Computed values

Compound	Space group	System	Method	Result
BaC2S2O6F6	C2/c	-	r2SCAN+rVV10	rms displacement at 298 K (Ba, a) 0.169 Å; rms displacement at 298 K (Ba, b) 0.107 Å; rms displacement at 298 K (Ba, c) 0.124 Å; rms displacement at 298 K (C, a) 0.151 Å; rms displacement at 298 K (C, b) 0.180 Å; rms displacement at 298 K (C, c) 0.218 Å
YbGa2Al2	I4/mmm	neutral Al-on-Yb antisite, 25-atom cell, from the pure elements	r²SCAN	formation energy 3.33 eV